DFT results

Task: estimate the r2SCAN+rVV10 result for K$_{2}$AgSb [Cmcm, No. 63].
Answer: constant-volume heat capacity (Cv, 50 K) 57.2 J/(mol K), constant-volume heat capacity (Cv, 100 K) 84.0 J/(mol K), constant-volume heat capacity (Cv, 200 K) 95.2 J/(mol K), constant-volume heat capacity (Cv, 298 K) 97.6 J/(mol K), constant-volume heat capacity (Cv, 600 K) 99.2 J/(mol K) and constant-volume heat capacity (Cv, 1000 K) 99.6 J/(mol K)

In the lab, HfN (Fm-3m) shows a heat capacity of 40.4 J/(mol K).
Q: What does r2SCAN, quasi-harmonic to first order, at constant pressure, with the electrons' part, if any give for rock-salt HfN?
A: The constant-pressure heat capacity C$_{p}$ at room temperature computed with the r2SCAN functional is 41.0 J/(mol K).